MACE-MPA-0 (machine-learned potential) run on NbRuAu (Cmcm) finished: conventional cell volume (12 atoms) = 199.7 Å³
PET-MAD-S 1.6+D3(BJ) (machine-learned potential) run on orthorhombic RaAg2SiSe4 (I222) (remark: doubtful) finished: unit cell volume (16 atoms) = 432.3 Å³
r²SCAN run on tetragonal SiGeS4 (I-4) finished: unit-cell volume = 278.2 Å³, number of formula units Z = 2
r2SCAN+D3(BJ)+SOC run on BaSrAl4 (Imm2) finished: cell volume V = 308.8 Å³, number of formula units Z = 2, volume per atom = 25.74 Å³